Computed values

r2SCAN+D4 gives hafnium iridium telluride (HfIrTe<sub>4</sub>) [#31] a unit cell volume of 672.0 Å³ and a number of formula units Z of 4.
r2SCAN+rVV10 gives NPaSe [#129] a unit cell volume (Z = 2) of 105.1 Å³.
GGA-PBEsol predicts that beryllium iron silicide (Be<sub>4</sub>FeSi) [#216] has a unit cell volume (Z = 4) of 198.7 Å³ and a volume per atom of 8.278 Å³.
r2SCAN+U predicts that actinium nickel palladium oxide (Ac<sub>4</sub>NiPdO<sub>8</sub>) [#65] has a unit cell volume of 423.6 Å³ and a number of atoms in the cell of 28.
B3LYP+SOC gives BaClN<sub>3</sub> [#11] a unit cell volume (10 atoms) of 205.4 Å³ and a volume per atom of 20.54 Å³.
r²SCAN predicts that intermetallic ZrBe<sub>2</sub> [#191] has a unit cell volume of 40.95 Å³ and a number of formula units Z of 1.
SevenNet-l3i5 (machine-learned potential) gives FH<sub>7</sub>Lu<sub>8</sub>O<sub>8</sub> [#160] a unit cell volume (hexagonal axes) of 854.1 Å³, a number of formula units Z of 3 and a volume per atom of 11.86 Å³.
PET-MAD-S 1.6 (machine-learned potential) gives SrPd [R-3m] a unit cell volume (hexagonal axes) of 406.4 Å³ and a number of atoms in the cell of 12.